Simulation summary

We ran r2SCAN+rVV10 on SrLa6Te8 [Fm-3m, cubic] and found that its barycentre of the filled part of the Te 5p band referenced to the Fermi energy is -3.48 eV.

We ran r2SCAN on ScGeTe [P4/nmm] and found that its barycentre of the filled part of the Te 5s band referenced to the Fermi energy is -11.23 eV, its Te 5p orbital occupancy per atom is 4.5 and its barycentre of the filled part of the Te 5p band referenced to the Fermi energy is -2.85 eV.

When La4SnPTe2 [P2/m] is calculated with r2SCAN+rVV10, the barycentre of the filled part of the Te 5p band referenced to the Fermi energy is -3.54 eV.

When Y3ScSb4 [P2/c] is calculated with r2SCAN+rVV10, the barycentre of the filled part of the Sb 5p band referenced to the Fermi energy is -2.32 eV.

We ran r2SCAN on ordered Y2CTe0.5Se0.5 [P-6m2, hexagonal] and found that its barycentre of the filled part of the Te 5p band referenced to the Fermi energy is -2.99 eV, its Se 4p orbital occupancy per atom is 4.7 and its barycentre of the filled part of the Se 4p band referenced to the Fermi energy is -3.64 eV.

When Nd5Ge3C [P63/mcm] is calculated with r2SCAN, the barycentre of the filled part of the C 2p band referenced to the Fermi energy is -1.39 eV.

When La2Ni2Ge2C [C2/m, monoclinic] is calculated with r2SCAN, the barycentre of the filled part of the Ge 4s band referenced to the Fermi energy is -8.78 eV, the Ge 4p orbital occupancy per atom is 2.9, the barycentre of the filled part of the Ge 4p band referenced to the Fermi energy is -2.77 eV, the C 2p orbital occupancy per atom is 3.2 and the barycentre of the filled part of the C 2p band referenced to the Fermi energy is -3.70 eV.

When BaNiPuSe3 [Cmcm, orthorhombic] is calculated with r2SCAN+rVV10, the barycentre of the filled part of the Pu 5f band referenced to the Fermi energy is -1.30 eV, the Se 4p orbital occupancy per atom is 4.7 and the barycentre of the filled part of the Se 4p band referenced to the Fermi energy is -3.47 eV.

We ran r2SCAN on GeNb4Se8 [P63/mmc, hexagonal] and found that its barycentre of the filled part of the Se 4p band referenced to the Fermi energy is -3.21 eV.

We ran r2SCAN+rVV10 on KCeAgTe4 [Pmmn, orthorhombic] and found that its barycentre of the filled part of the Ce 4f band referenced to the Fermi energy is -0.50 eV, its Te 5s orbital occupancy per atom is 1.8, its barycentre of the filled part of the Te 5s band referenced to the Fermi energy is -11.08 eV, its Te 5p orbital occupancy per atom is 4.4 and its barycentre of the filled part of the Te 5p band referenced to the Fermi energy is -2.65 eV.

When Y6C2Te3S [C2/m] is calculated with r2SCAN, the barycentre of the filled part of the Te 5p band referenced to the Fermi energy is -3.73 eV, the S 3p orbital occupancy per atom is 4.7 and the barycentre of the filled part of the S 3p band referenced to the Fermi energy is -5.28 eV.

When Y2SnC [R-3m, rhombohedral] is calculated with r2SCAN, the barycentre of the filled part of the C 2p band referenced to the Fermi energy is -1.65 eV.

We ran r2SCAN on ZrAlSb2 [Amm2, orthorhombic] and found that its barycentre of the filled part of the Sb 5p band referenced to the Fermi energy is -2.89 eV.

When Y4CPSe2 [P2/m, monoclinic] is calculated with r2SCAN, the barycentre of the filled part of the Se 4p band referenced to the Fermi energy is -4.33 eV.

When Ba2SrIn2Sb4 [C2/m, monoclinic] is calculated with r2SCAN+rVV10, the barycentre of the filled part of the Sb 5s band referenced to the Fermi energy is -8.98 eV, the Sb 5p orbital occupancy per atom is 4.2 and the barycentre of the filled part of the Sb 5p band referenced to the Fermi energy is -2.15 eV.

When GdNi2P2 [I4/mmm, tetragonal] is calculated with r2SCAN, the barycentre of the filled part of the P 3p band referenced to the Fermi energy is -5.20 eV.

We ran r2SCAN+rVV10 on AuSb4Te7 [P-3m1] and found that its barycentre of the filled part of the Te 5s band referenced to the Fermi energy is -11.41 eV, its Te 5p orbital occupancy per atom is 4.3 and its barycentre of the filled part of the Te 5p band referenced to the Fermi energy is -2.99 eV.

We ran r2SCAN+rVV10 on BaPb8As6 [R-3, rhombohedral] and found that its barycentre of the filled part of the As 4s band referenced to the Fermi energy is -10.58 eV, its As 4p orbital occupancy per atom is 3.8 and its barycentre of the filled part of the As 4p band referenced to the Fermi energy is -2.61 eV.

We ran r2SCAN+rVV10 on RbEuGeS4 [P21, monoclinic] and found that its barycentre of the filled part of the Ge 4s band referenced to the Fermi energy is -9.75 eV, its Ge 4p orbital occupancy per atom is 2.2, its S 3p orbital occupancy per atom is 4.7 and its barycentre of the filled part of the S 3p band referenced to the Fermi energy is -1.81 eV.

We ran r2SCAN on CrU2Se6 [P21/c, monoclinic] and found that its barycentre of the filled part of the Se 4p band referenced to the Fermi energy is -2.61 eV.

We ran r2SCAN on In5Ga5Bi [P-6m2] and found that its barycentre of the filled part of the Ga 4p band referenced to the Fermi energy is -4.02 eV, its Bi 6s orbital occupancy per atom is 1.8, its barycentre of the filled part of the Bi 6s band referenced to the Fermi energy is -10.72 eV, its Bi 6p orbital occupancy per atom is 3.1 and its barycentre of the filled part of the Bi 6p band referenced to the Fermi energy is -2.55 eV.

We ran r2SCAN+rVV10 on La6AsSe3S2 [C2/m, monoclinic] and found that its barycentre of the filled part of the As 4p band referenced to the Fermi energy is -2.72 eV, its Se 4p orbital occupancy per atom is 4.5, its barycentre of the filled part of the Se 4p band referenced to the Fermi energy is -4.29 eV, its S 3p orbital occupancy per atom is 4.5 and its barycentre of the filled part of the S 3p band referenced to the Fermi energy is -4.71 eV.

We ran r2SCAN+rVV10 on Ba2Ga3Bi2 [C2/m, monoclinic] and found that its barycentre of the filled part of the Bi 6s band referenced to the Fermi energy is -11.03 eV, its Bi 6p orbital occupancy per atom is 3.8 and its barycentre of the filled part of the Bi 6p band referenced to the Fermi energy is -2.50 eV.

We ran r2SCAN+rVV10 on K2LiTlSb2 [Ibam, orthorhombic] and found that its barycentre of the filled part of the Sb 5s band referenced to the Fermi energy is -8.45 eV, its Sb 5p orbital occupancy per atom is 4.1 and its barycentre of the filled part of the Sb 5p band referenced to the Fermi energy is -1.50 eV.

When Tl2CuS6 [C2/c] is calculated with r2SCAN+rVV10, the barycentre of the filled part of the S 3p band referenced to the Fermi energy is -3.81 eV.

When La5Sb4S [I4/m, tetragonal] is calculated with r2SCAN+rVV10, the barycentre of the filled part of the Sb 5p band referenced to the Fermi energy is -2.23 eV, the S 3p orbital occupancy per atom is 4.7 and the barycentre of the filled part of the S 3p band referenced to the Fermi energy is -4.08 eV.

When YbZn2P2 [P-3m1, trigonal] is calculated with r2SCAN, the barycentre of the filled part of the P 3p band referenced to the Fermi energy is -4.00 eV.

When Mn5GaSe8 [F-43m, cubic] is calculated with r2SCAN, the barycentre of the filled part of the Se 4p band referenced to the Fermi energy is -3.12 eV.